Computed values

According to DFT-LDA, a sheet of Ti₂S₃Se in Cm (3L) has a cleavage energy of 0.3 J/m2.

According to PBE+D3(BJ), a sheet of HfZrS4 in C2/m (2 layers) has a cleavage energy of 0.4 J/m2.

At the PET-OMAD-S+D3(BJ) (machine-learned potential) level, a sheet of Mo₂WS₂Se₄ in Cm (2L) shows a cleavage energy of 0.9 J/m2.

At the DFT-LDA level, a sheet of 1T-SnSe2 in P-3m1 (1 layer) shows a cleavage energy of 0.2 J/m2.

At the rev-vdW-DF2 level, a sheet of VGe₂As in R3m (3L) shows a cleavage energy of 0.7 J/m2.

According to rev-vdW-DF2, a sheet of r-boron nitride in R3m (2L) has a cleavage energy of 0.4 J/m2.

According to DFT-LDA, a sheet of ScCuAsCl in R3m (2L) (remark: doubtful) has a cleavage energy of 0.2 J/m2.

According to PBE+D3(BJ), a sheet of WNbS₄ in Pm (4L) (remark: doubtful) has a cleavage energy of 0.7 J/m2.

At the PBE+D3(BJ) level, a sheet of Sn₂Hf₂Se₃S₅ in Cm (1-layer slab) shows a cleavage energy of 0.4 J/m2.

At the PBE+D3(BJ) level, a sheet of BiSb₇Te₁₂ in R3m (2L) shows a cleavage energy of 0.5 J/m2.

According to PET-OMat-S+D3(BJ) (machine-learned potential), a sheet of Sb3GaSeS3Te2 in Cm (1 layer) has a cleavage energy of 0.4 J/m2.

At the DFT-LDA level, a sheet of hafnium ditelluride in P-3m1 (4L) shows a cleavage energy of 0.3 J/m2.

At the rev-vdW-DF2 level, a sheet of MoSeTe in P6₃mc (2L) shows a cleavage energy of 0.4 J/m2.

At the MACE-MPA-0+D3(BJ) (machine-learned potential) level, a sheet of TiHfS₄ in P2/m (2L) shows a cleavage energy of 0.4 J/m2.

According to r2SCAN+D3(BJ), a sheet of 2H-NbS2 in P63/mmc (1 layer) has a cleavage energy of 0.4 J/m2.

At the PBE+D3(BJ) level, a sheet of Mo₂ZrS₆ in Cm (2L) shows a cleavage energy of 0.6 J/m2.